rhombohedral PZT (PbZr0.75Ti0.25O3) (space group R3c) | r²SCAN with the gap of HSE06, with independent particles | maximum principal index of refraction at λ = 532 nm: 2.46